{"formula": "MgZn4O5", "sg": "#71", "case": "(010) surface plane, film thickness 4.3 Å", "xc": "DFT-PBEsol", "surface ionization energy [eV]": 5.10}